Computed values

- WSi5C6 in P3m1: MS-B86bl unit-cell volume 130.5 Å³, number of atoms in the cell 12
- CuCd4O5 in C2/m: r2SCAN+U conventional cell volume 287.0 Å³, number of atoms in the cell 20